- Hf4CoPd (P4/mcc, tetragonal): DFT (r2SCAN) Hf 5d electron count per atom (filled states) 3.0, DOS-weighted average of E − EF over occupied Hf 5d states -1.81 eV, Co 3d electron count per atom (filled states) 7.9, DOS-weighted average of E − EF over occupied Co 3d states -2.20 eV, Pd 4d electron count per atom (filled states) 9.2, DOS-weighted average of E − EF over occupied Pd 4d states -4.11 eV